{"formula": "KRbLaYTe₄", "sg": "P2/m", "xc": "MACE-MPA-0 (machine-learned potential)", "conventional cell volume [Å³]": 313.9, "number of atoms in the cell": 8, "volume per atom [Å³]": 39.24}